{"formula": "UFeC2", "sg": "P4/nmm", "xc": "DFT-r2SCAN", "unit cell volume [Å³]": 92.72, "number of atoms in the cell": 8}
{"formula": "trigonal CdMgSSe", "sg": "P3m1", "xc": "DFT-PBEsol", "unit cell volume [Å³]": 101.6, "number of atoms in the cell": 4, "volume per atom [Å³]": 25.40}
{"formula": "trigonal C6Ge5Sn", "sg": "P31m", "xc": "DFT (LDA)", "unit cell volume [Å³]": 147.4, "number of atoms in the cell": 12}
{"formula": "ZrMoC2", "sg": "R3m", "xc": "r2SCAN+SOC", "unit cell volume (hexagonal axes) [Å³]": 140.0, "number of formula units Z": 3}
{"formula": "rhombohedral AlIn", "sg": "R-3m", "xc": "optB88-vdW", "unit cell volume (hexagonal axes) [Å³]": 139.5, "number of formula units Z": 3}
{"formula": "NaLi(BF4)2", "sg": "P21/c", "xc": "r2SCAN0", "unit cell volume (24 atoms) [Å³]": 272.6, "volume per atom [Å³]": 11.36}
{"formula": "monoclinic CdPd5", "sg": "C2/m", "xc": "DFT-HSE06", "unit cell volume (Z = 2) [Å³]": 187.3}
{"formula": "L12 Fe3Ga", "sg": "Pm-3m", "xc": "DFT-PBEsol", "unit cell volume [Å³]": 47.36, "number of atoms in the cell": 4}
{"formula": "La3Mn3Fe2O12", "sg": "P1", "xc": "DFT-r2SCAN", "unit cell volume [Å³]": 230.4, "number of formula units Z": 1}
{"formula": "tetragonal O6SnSr2Zr", "sg": "I4/m", "xc": "DFT-PBE", "unit cell volume (20 atoms) [Å³]": 283.8}
{"formula": "orthorhombic MgZr3", "sg": "Pmmn", "xc": "DFT (LDA)", "unit cell volume [Å³]": 169.1, "number of formula units Z": 2, "volume per atom [Å³]": 21.13}
{"formula": "monoclinic Ga8GeO4Si3", "sg": "C2", "xc": "DFT-PBEsol", "unit cell volume [Å³]": 531.7, "number of formula units Z": 2}
{"formula": "cubic AgCuScY", "sg": "F-43m", "xc": "rSCAN", "unit cell volume (Z = 4) [Å³]": 328.0}
{"formula": "tetragonal AlBiNb6", "sg": "I4/mmm", "xc": "DFT-r2SCAN", "unit cell volume [Å³]": 637.4, "number of atoms in the cell": 32}
{"formula": "rhombohedral N2Ta3", "sg": "R-3c", "xc": "DFT-r2SCAN", "unit cell volume (hexagonal axes, Z = 6) [Å³]": 368.1}
{"formula": "RuSe2", "sg": "Pa-3", "xc": "DFT-PBE", "unit cell volume (12 atoms) [Å³]": 215.5}
{"formula": "tetragonal CrTa4W", "sg": "P4/mmm", "xc": "MS1", "unit cell volume [Å³]": 97.42, "number of formula units Z": 1}
{"formula": "tetragonal AuInSn", "sg": "P4/nmm", "xc": "DFT-r2SCAN", "unit cell volume [Å³]": 146.9, "number of formula units Z": 2}
{"formula": "cubic C4Ta3Zr", "sg": "Pm-3m", "xc": "r2SCAN+D3(BJ)-ATM", "unit cell volume (8 atoms) [Å³]": 91.59}
{"formula": "SnO2", "sg": "C2/c", "xc": "DFT-r2SCAN", "unit cell volume [Å³]": 388.6, "number of atoms in the cell": 24}
{"formula": "BN", "sg": "Fm-3m", "xc": "revPBE+D3(BJ)", "unit cell volume (Z = 4) [Å³]": 41.71}
{"formula": "trigonal Ru2S6Sr", "sg": "P-31m", "xc": "vdW-DF-cx", "unit cell volume [Å³]": 171.7, "number of formula units Z": 1, "volume per atom [Å³]": 19.08}
{"formula": "orthorhombic FeLu3O6", "sg": "Cmc21", "xc": "DFT-r2SCAN", "unit cell volume (Z = 4) [Å³]": 504.9}
{"formula": "Cu4InGaAl2O8", "sg": "P2/m", "xc": "MACE-MPA-0+D3(BJ) (machine-learned potential)", "unit cell volume [Å³]": 181.3, "number of formula units Z": 1}